Simulation summary

Ga2HfBr6 [P-31m]
functional: HSE06
calculated layer band gap: 3.20 eV

KLiPbSe2 [C2/m, monoclinic]
functional: r2SCAN+rVV10
calculated layer band gap: 2.24 eV
calculated layer least direct gap: 2.24 eV
calculated layer band gap with spin-orbit coupling: 2.03 eV

Mn2TiSe6 [C2/m, monoclinic]
functional: HSE06
calculated layer band gap: 0.22 eV

TlH2SI [Pmma, orthorhombic]
functional: HSE06
calculated layer band gap: 3.19 eV

InBr3 [R-3, rhombohedral]
functional: r2SCAN+rVV10
calculated layer band gap: 3.60 eV
calculated layer least direct gap: 3.63 eV

ordered SnSe1.5S0.5 [Pm, monoclinic]
functional: HSE06
calculated layer band gap: 1.53 eV

MnS2 [P63mc, hexagonal]
functional: HSE06
calculated layer band gap: 0.96 eV

Li2Cu2PaTe4 [C2/m]
functional: HSE06
calculated layer band gap: 0.73 eV

AuAlSe2 [Ibam]
functional: r2SCAN+rVV10
calculated layer band gap: 2.35 eV
calculated layer least direct gap: 2.45 eV
calculated layer band gap with spin-orbit coupling: 2.22 eV

CrCl2F [Immm]
functional: HSE06
calculated layer band gap: 3.87 eV

CaCl2·2H2O [Pbcn, orthorhombic]
functional: HSE06
calculated layer band gap: 7.17 eV

PtV2Se6 [C2/m]
functional: r2SCAN+rVV10
calculated layer band gap: 0.00 eV

Mg2SnBi [Cmcm, orthorhombic]
functional: r2SCAN+rVV10
calculated layer band gap: 0.00 eV

NaPuBr4 [C2/m]
functional: r2SCAN+rVV10
calculated layer band gap: 1.08 eV
calculated layer least direct gap: 1.08 eV
calculated layer band gap with spin-orbit coupling: 0.92 eV

FeTa2S5 [Cmcm, orthorhombic]
functional: HSE06
calculated layer band gap: 0.00 eV

LiSc3Br8 [R-3m]
functional: r2SCAN+rVV10
calculated layer band gap: 0.00 eV
calculated layer gap of one spin: 4.06 eV

SrCI [C2/m, monoclinic]
functional: r2SCAN+rVV10
calculated layer band gap: 3.18 eV
calculated layer least direct gap: 3.29 eV
calculated layer band gap with spin-orbit coupling: 3.01 eV

CaBi2F12 [P-1]
functional: HSE06
calculated layer band gap: 5.36 eV

LiOH [P4/nmm, tetragonal]
functional: HSE06
calculated layer band gap: 5.46 eV

LaPuO2I2 [P4mm]
functional: HSE06
calculated layer band gap: 2.97 eV

SrAl2Cl8 [P2/c, monoclinic]
functional: HSE06
calculated layer band gap: 7.07 eV

CdC10N2H8I2 [Cmmm]
functional: HSE06
calculated layer band gap: 1.93 eV